Calculated properties

MnAt2 in C2/m, Cu_i^× defect, supercell of 36 atoms
functional: r²SCAN
remark: doubtful
net spin moment of the cell: 0.000 μB
largest spin moment on one atom: 4.623 μB

MgCd5STe5 in P3m1, V_Cd^× defect (site 2 of 5), supercell of 36 atoms
functional: HSE06
remark: doubtful
net spin moment of the cell: 0.001 μB